First-principles data

At the DFT-PBEsol level, Zn₂CdS₂Se in Cmc2₁ shows a cell volume (Z = 4) of 524.5 Å³. At the optB88-vdW level, CrB-type YSi shows a cell volume of 173.5 Å³, a number of formula units Z of 4 and a volume per atom of 21.69 Å³. At the DFT-PBE level, ordered Mg₀.₂₅Zn₀.₇₅O in Cc shows a cell volume (32 atoms) of 394.9 Å³. According to DFT (r2SCAN), hexagonal close-packed Re has a cell volume of 29.36 Å³ and a number of atoms in the cell of 2. At the DFT-PBEsol level, RbO₃Cl in R3m (remark: doubtful: it relaxed to a cell whose proportions differ from the given one's by over 8%) shows a cell volume (hexagonal axes, 15 atoms) of 252.5 Å³ and a volume per atom of 16.83 Å³. According to r2SCAN+rVV10, Rb3CaHg2Br9 in P-3m1 has a cell volume (Z = 1) of 515.1 Å³. At the PW91 level, Ba₃ZrSn₂O₉ in P3̄m1 shows a cell volume of 222.2 Å³ and a number of atoms in the cell of 15. At the BKS (force field) level, SiO₂ in I4₁/amd shows a cell volume (12 atoms) of 98.38 Å³ and a volume per atom of 8.198 Å³. At the hybrid DFT (HSE06) level, BaGd2Se3 in C2/m shows a cell volume (12 atoms) of 332.6 Å³ and a volume per atom of 27.72 Å³. According to DFT (r2SCAN), Cr3GeC in Cmcm has a cell volume (20 atoms) of 236.0 Å³. According to B3LYP, MnB₄ in P2₁/c has a cell volume of 145.6 Å³, a number of formula units Z of 4 and a volume per atom of 7.280 Å³. According to DFT (r2SCAN), CrSn4C5 in P3m1 has a cell volume (10 atoms) of 151.7 Å³. At the DFT (r2SCAN) level, TiW₂Mo₃Co₇ in R3m shows a cell volume (hexagonal axes, 39 atoms) of 499.9 Å³. At the hybrid DFT (HSE06) level, BaCaCdAsBi in Cmc2₁ shows a cell volume (Z = 4) of 636.0 Å³. According to r2SCAN+rVV10, BiAlPoTe4 in I-4 has a cell volume (Z = 2) of 491.4 Å³. At the AM05 level, cristobalite-type BPO₄ in I4̄ shows a cell volume of 130.3 Å³ and a number of formula units Z of 2. According to hybrid DFT (HSE06), K₂Pd₃Te₄ in P4/nmm has a cell volume (18 atoms) of 641.9 Å³. According to DFT-PBE, Al₃PAsSb in Cm has a cell volume (Z = 4) of 590.4 Å³. According to SevenNet-l3i5 (machine-learned potential), Au₅CuSn₆ in P3̄m1 has a cell volume of 277.2 Å³, a number of formula units Z of 1 and a volume per atom of 23.10 Å³. At the MACE-MPA-0 (machine-learned potential) level, PdNi₃Si₂ in P4mm shows a cell volume (6 atoms) of 72.91 Å³. According to DFT-PBE, In₃GaAs₂Sb₂ in P3m1 has a cell volume of 251.3 Å³ and a number of formula units Z of 1. According to DFT-PBEsol, Li₂SnO₃ in Cmmm has a cell volume of 124.9 Å³ and a number of formula units Z of 2. At the DFT (r2SCAN) level, AuGa in Pnma shows a cell volume (Z = 4) of 141.9 Å³. According to DFT (r2SCAN), Nb₅Pb in Cmmm has a cell volume (12 atoms) of 226.5 Å³. According to DFT (LDA), Sn₂GeSeS₂ in Cm has a cell volume (24 atoms) of 545.1 Å³. At the DFT (r2SCAN) level, SrLaNiO4 in I4mm shows a cell volume (14 atoms) of 180.7 Å³. According to r2SCAN+rVV10, AuGa3(NO2)4(NO3)16 in C2 has a cell volume (Z = 2) of 1941 Å³. According to PET-OMAD-S (machine-learned potential), TaW₃ in Pm3̄n has a cell volume of 131.6 Å³ and a number of formula units Z of 2. According to DFT (LDA), LiO in C2/m has a cell volume of 68.84 Å³, a number of atoms in the cell of 8 and a volume per atom of 8.606 Å³. At the DFT (LDA) level, MgS in R3m shows a cell volume (hexagonal axes, 18 atoms) of 403.7 Å³. At the PET-OMat-S (machine-learned potential) level, Cd₆Te₅S in I222 shows a cell volume of 736.7 Å³ and a number of formula units Z of 2. According to r2SCAN+rVV10, NaBa4Ta3O12 in Im-3m has a cell volume (40 atoms) of 562.1 Å³ and a volume per atom of 14.05 Å³.